YZrCu6 (Pmm2) by DFT (r2SCAN) => DOS(EF) 0.63 per eV per atom
Ni₉TaY₂ (P4/mmm, No. 123) by DFT (r2SCAN) => enthalpy of formation -0.2 eV atom⁻¹
Rb3PS4 (Pnma), at 300 K by r2SCAN+rVV10 => lattice thermal conductivity along the a axis 0.37 W/(m·K), phonon thermal conductivity along b 0.49 W/(m·K), c-axis lattice thermal conductivity 0.33 W/(m·K)
Tl3LaNd2Te6 (C2/m) by r2SCAN+rVV10 (remark: 4f levels left out) => ΔE_hull 0.0 meV per atom, density 6.88 g/cc, energy of formation including the spin-orbit interaction -1.239 eV atom⁻¹
SnSbAs (P3m1, No. 156) by r2SCAN+rVV10 => EFG Vzz (As) 0.47 ×10²¹ V/m², asymmetry parameter η of the As EFG tensor 0.00, magnitude of the As quadrupole coupling constant 3.55 MHz, highest-frequency As NQR line 1.78 MHz
AgCo₂Y₂ (P4/mbm, No. 127) by DFT (r2SCAN) => enthalpy of formation -0.1 eV atom⁻¹
Al₈FeMg₃Si₁₀O₃₆ (C2, No. 5) by r2SCAN+U => saturation magnetisation μ_0M_s 0.060 T
Sr2Pr2NiCrO8 (Amm2), (001) surface by r2SCAN+rVV10 (remark: the crystal distorts in a learned potential; 4f levels left out) => surface semi-local DFT electron affinity (EA) 3.06 eV, VBM depth below vacuum (semi-local functional) 3.36 eV
Ru₂AlB₂ (P4/mbm, No. 127) by r2SCAN+SOC => enthalpy of formation -0.4 eV atom⁻¹
Ca₂PN₃ (Cmce, No. 64), conduction-band electrons by r2SCAN+SOC => max. power factor/τ (T = 300 K) 9.3 ×10¹⁰ W/(m K² s), max. power factor/τ (T = 600 K) 29 ×10¹⁰ W/(m K² s), max. power factor/τ (T = 900 K) 49 ×10¹⁰ W/(m K² s)
Ag₂Pd₄Ni (Cmmm, No. 65) by DFT (r2SCAN) => volume-specific absorption cross-section σ_abs/V of a small sphere in H₂O (400–700 nm) 19 μm²/μm³, volume-specific absorption cross-section σ_abs/V of a small sphere in H₂O (700–1350 nm) 3.9 μm²/μm³
monoclinic AlNbO4 (C2/m), La substituting for Nb, 1 in 6 by hybrid DFT (HSE06) => calculated maximum bandgap in the neighbourhood of the Fermi energy 4.788 eV, calculated energy gap between occupied and unoccupied states 4.788 eV
Au₂Pd₅Ca (I4/mmm, No. 139) by DFT (r2SCAN) => G 44.6 GPa, elastic modulus 121 GPa, transverse contraction ratio 0.36, density 12.2 g/cc, hydrostatic bulk modulus 141 GPa, elastic anisotropy (universal index) 1.5
CuC₅NH₅Cl₃ (P-1, No. 2) by r2SCAN+rVV10 => hole band mass in a direction inclined at 7° to [001] 18 mₑ, hole effective mass mh* at 6° from the (100) normal 26 mₑ
Al₃CuLa (I-4m2, No. 119) by DFT (r2SCAN) => bulk resistivity times mean free path along the axis where the product is largest 23.4 ×10⁻¹⁶ Ω m²
a-Si₃₆.₃₆N₁₈.₁₈O₄₅.₄₅ (at.%), Sb at the Si position by hybrid DFT (HSE06) (remark: this method failed its lab check in oxides; a learned potential made the glass; HSE06 spreads holes too much in silica) => site-to-site standard deviation of the ε(+1/0) transition level relative to the valence band maximum 0.77 eV, site-to-site standard deviation of the ε(0/-1) transition level relative to the valence band maximum 0.42 eV, site-to-site standard deviation of the ε(+1/-1) transition level relative to the valence band maximum 0.53 eV
RuS (ruthenium monosulfide) (P4/nmm, No. 129) by r2SCAN+rVV10 => reflectivity at 450 nm 45 %, reflectivity at 550 nm 47 %, reflectivity at 633 nm 42 %, reflectivity at 650 nm 42 %
NiZn₂Si (P6₃/mmc, No. 194) by HISS => calculated energy band gap 0.0 eV
Al₃CuPd₂Hf₃ (P-62m, No. 189) by DFT (r2SCAN) => ωp 2.93 eV, rms band velocity at the Fermi level 3.73 ×10⁵ m/s, interconnect figure of merit ρλ 22.5 ×10⁻¹⁶ Ω m², lowest plasma frequency ωp 1.99 eV, largest principal plasma frequency 4.21 eV, ρ0λ along the best axis 11.8 ×10⁻¹⁶ Ω m²
In₄PdMg (I4/mcm, No. 140) by DFT (r2SCAN) => bulk elastic modulus 64 GPa
Al₂MgSe₄ (I-42m, No. 121) by r2SCAN+rVV10 => calculated minimum vertical gap between the valence and conduction bands 2.78 eV
C₁₃H₁₈F₃NO₄ (P2₁, No. 4) by r2SCAN+rVV10 => ΔE_hull 271 meV per atom, cohesive energy 4.56 eV atom⁻¹, density 1.55 g/cc
SnAuAg₂S₄ (I-42m, No. 121) by DFT (r2SCAN) => bulk resistivity times mean free path along the axis where the product is largest 28.9 ×10⁻¹⁶ Ω m²
Te₂O₃F₃ (R-3, No. 148) by r2SCAN+rVV10 => valence-band separation Ev1 − Ev2 0.03 eV
NaIn3F6 (Fm-3m) by DFT (r2SCAN) => electron effective mass for density of states calculations 1.2 mₑ, CB effective density of states at 300 K 3.5e+19 cm⁻³, splitting between the lowest and second-lowest conduction bands 1.12 eV, valence-band hole effective mass 2.0 mₑ, m*_DOS,h 4.8 mₑ, effective density of states for holes at T = 300 K 2.6e+20 cm⁻³
MgSi₂₃ (Pm-3n, No. 223), temp. 300 K by DFT (r2SCAN) => percentage ratio of third-order to harmonic forces under classical thermal sampling 17, four-phonon percentage of the total scattering rate of heat-carrying phonons 17, tunnelling contribution as a percentage of thermal conductivity 6
Al₂PtRhLa (P4/nmm, No. 129) by DFT (r2SCAN) => perceptual lightness L* 78, a* (CIELAB colour) 0.00, CIE b* 3, CIELAB chroma 3
Ga₅Sr₂Ge₃ (P-4m2, No. 115) by DFT (r2SCAN) => Ga 4s orbital occupancy per atom 1.2, barycentre of the filled part of the Ga 4s band referenced to the Fermi energy -6.50 eV, Ga 4p orbital occupancy per atom 2.2, barycentre of the filled part of the Ga 4p band referenced to the Fermi energy -3.61 eV, Ge 4s orbital occupancy per atom 1.4, barycentre of the filled part of the Ge 4s band referenced to the Fermi energy -8.81 eV
AuCoTe₄ (C2/m, No. 12) by r2SCAN+rVV10 => bulk resistivity times mean free path along the axis where the product is largest 58.9 ×10⁻¹⁶ Ω m²
RuNbSi (I4mm, No. 107) by DFT (r2SCAN) => average DOS within approximately ±0.2 eV of the Fermi level 0.571 states/eV per atom, average Fermi velocity 4.112 10⁵ m/s, intraband plasma frequency ωp (isotropic average) 4.446 eV, free-carrier plasma energy in the ab plane 4.648 eV, unscreened plasma frequency along c 4.012 eV, orientation-averaged ρλ product 11.34 10⁻¹⁶ Ω m²
Al₂Fe₂Bi₂O₉ (Pbam, No. 55) by r2SCAN+U => enthalpy of formation -2.2 eV atom⁻¹
HgAgTi₂ (P4/nmm, No. 129) by DFT (r2SCAN) => maximum on-site magnetic moment 1.06 μB, saturation magnetisation μ_0M_s 0.00 T, absolute spin polarisation at the Fermi level 0.00 %, lowest energy among non-FM spin configurations, referenced to FM -12.6 meV per magnetic atom